Calculated properties

Cu₃FeHf₄ [Pmmm] | r²SCAN | volume: 17 Å³ per atom
SnPd₆La₂B [R-3m] | r²SCAN | colour CIELAB (L*): 75 | colour CIELAB (a*): -2 | colour CIELAB (b*): 7 | colour CIELAB (C*): 7
Mn₂BiSe₄ [Cmcm] | HSE | calculated band gap: 0.0 eV
FeGaO4 [I41md] | CHGNet 0.3.0 (machine-learned potential) (remark: without LO-TO splitting) | highest zone-center phonon frequency: 618 cm⁻¹
In₂CuAg₃ [Pm], +1.5% shear strain between [001] and [010] | HSE | calculated band gap: 0.0 eV
Mg2PdH4 [I4/mmm] | HSE | formation energy: -0.3 eV per atom
Hg3Mn3Se2Te4 [P3m1] | PBEsol+DMFT | largest lasting moment of a d shell in the paramagnet: 4.785 μB | largest instantaneous moment of a d shell: 4.807 μB
triclinic WO3 [P-1], O vacancy, site 2i at 0.22 0.03 1.01 | r2SCAN with HSE06 band edges (remark: further charges may be stable) | transition level above valence band (+2/+1): 2.93 eV | transition level below conduction band (+2/+1): 0.04 eV | transition level above valence band (+1/0): 2.96 eV | transition level below conduction band (+1/0): 0.01 eV
CoLaSi₃ [I4mm] | r²SCAN | plasma energy: 3.8 eV | root mean square Fermi speed: 0.50 ×10⁶ m/s | states of both spins at Fermi level: 0.37 per eV per atom | electron phonon coupling lambda: 0.39 | transport electron phonon coupling: 0.39 | phonon energy below which half of the transport coupling lies: 25 meV
SnNb₄B₂As [P-6m2] | r²SCAN | electrons per atom (filled shells, Nb 4d): 4.2 | band centre from the Fermi level (filled shells, Nb 4d): -2.87 eV | electrons per atom (filled shells, Sn 5s): 1.4 | band centre from the Fermi level (filled shells, Sn 5s): -7.85 eV | electrons per atom (filled shells, Sn 5p): 2.6 | band centre from the Fermi level (filled shells, Sn 5p): -3.28 eV
Ca2MnI6, S substituting for I in a sheet, 1 in 24 | MACE-MPA-0 (machine-learned potential) | substitution energy: 0.7 eV
PbLi₂GeS₄ [I-42m] | the study of doping limits (r2SCAN, against HSE06's band edges) | n-type doping limit below the conduction-band bottom: 1.14 eV
CuPt [P4/nmm] | r²SCAN | formation energy: -0.1 eV per atom
GaNbNi₂ [P6₃/mmc] | r²SCAN | electrons per atom (filled shells, Ni 3d): 8.8 | band centre from the Fermi level (filled shells, Ni 3d): -2.51 eV | electrons per atom (filled shells, Nb 4d): 4.3 | band centre from the Fermi level (filled shells, Nb 4d): -2.81 eV | electrons per atom (filled shells, Ga 4s): 1.2 | band centre from the Fermi level (filled shells, Ga 4s): -7.66 eV
AuRbH₂F₈ [C2/m] | r2SCAN+rVV10 shifted to the HSE06 gap | onset of direct absorption at 1 per μm: 4.61 eV | calculated onset above band gap: 0.26 eV | onset of direct absorption at 10 per μm: 4.80 eV | direct absorption at 589 nm: 0.00 per μm | efficiency of an ideal solar cell 0.5 μm thick by direct absorption: 0.0 %
MnBi₂Cs₄Cl₁₂ [R-3m] | r2SCAN+U+rVV10 | net magnetic moment: 0.0 μB per atom